{"formula": "ZnRuO4", "sg": "P2/c, No. 13", "xc": "r²SCAN", "net magnetic moment [μB per formula unit]": 0.00}
{"formula": "double perovskite Y2NiRuO6", "xc": "r²SCAN", "net magnetic moment [μB per formula unit]": 0.00}
{"formula": "LuCuSn", "sg": "P6_3/mmc, No. 194", "xc": "r²SCAN", "net magnetic moment [μB per formula unit]": 0.00}
{"formula": "SrRuCoO6", "sg": "P312", "xc": "DFT-LDA", "net magnetic moment [μB per formula unit]": 0.00}
{"formula": "PrAuSi", "sg": "P6_3mc, No. 186", "xc": "PBEsol+U", "remark": "doubtful: the run may have ended in a false, metastable or unconverged electronic or spin state; another spin order may be lower", "net magnetic moment [μB per formula unit]": 2.22}
{"formula": "AgMg31O32", "sg": "P4/mmm, No. 123", "xc": "r2SCAN0", "remark": "the magnetic order is undecided", "net magnetic moment [μB per formula unit]": 1.00}
{"formula": "In3AsSe6", "sg": "P-1, No. 2", "xc": "r²SCAN", "net magnetic moment [μB per formula unit]": 0.00}
{"formula": "La2Cu2O5", "sg": "Pbam, No. 55", "xc": "r2SCAN+U", "net magnetic moment [μB per formula unit]": 0.00}